Computed values

| Compound | Symmetry | Functional | Result |
|---|---|---|---|
| AlSb2Te2BrCl4 | C2/c, no. 15 | r2SCAN+rVV10 | layer thickness between outermost atomic planes 13.81 Å; center-to-center distance between adjacent layers in the bulk 10.47 Å; shortest interatomic distance between layers 3.51 Å |
| Ba2RhZn | P6_3/mmc, no. 194 | r2SCAN+rVV10 | layer thickness between outermost atomic planes 4.10 Å; relaxation strain of the exfoliated layer 0.6 %; center-to-center distance between adjacent layers in the bulk 8.24 Å; shortest interatomic distance between layers 4.79 Å |